Crystal & Space group & Theory & Result \\
\hline
RbBS$_2$ & R$\bar{3}$c, rhombohedral & DFT (r2SCAN) & ρ$_{calc}$ 2.42 g cm⁻³; ΔE vs. competing phases -43 meV/atom; atomisation energy per atom 4.24 eV/atom \\
PdRb$_2$I$_2$Br$_4$ & I4/mmm, tetragonal & r2SCAN+rVV10 & ρ$_{calc}$ 4.70 g cm⁻³; ΔE vs. competing phases 7 meV/atom; atomisation energy per atom 2.72 eV/atom \\
Bi$_2$Sr$_2$O$_4$Te & I4$_1$/amd, tetragonal & r2SCAN+rVV10 & ρ$_{calc}$ 5.82 g cm⁻³; atomisation energy per atom 4.45 eV/atom \\
ZnW$_{10}$C$_{10}$ & P3m1, trigonal & DFT (r2SCAN) & ρ$_{calc}$ 14.77 g cm⁻³; atomisation energy per atom 7.53 eV/atom; DOS at the Fermi level 0.237 per eV per atom \\
Hf3Co2RhAs3 & P3m1 & DFT (r2SCAN) & ρ$_{calc}$ 10.76 g cm⁻³; atomisation energy per atom 5.62 eV/atom \\
Li2ScGe & Fm-3m & DFT (PBE) & ρ$_{calc}$ 3.55 g cm⁻³; ΔE vs. competing phases 191 meV/atom; atomisation energy per atom 3.09 eV/atom; DOS at the Fermi level 0.41 per eV per atom \\
Sn$_2$GaRbO$_6$ & C2/m, monoclinic & r2SCAN+rVV10 & ρ$_{calc}$ 5.75 g cm⁻³; ΔE vs. competing phases 23 meV/atom; atomisation energy per atom 4.76 eV/atom \\
NiYP & P6$_3$/mmc, hexagonal & DFT (r2SCAN) & ρ$_{calc}$ 5.88 g cm⁻³; atomisation energy per atom 5.39 eV/atom; DOS at the Fermi level 0.53 per eV per atom \\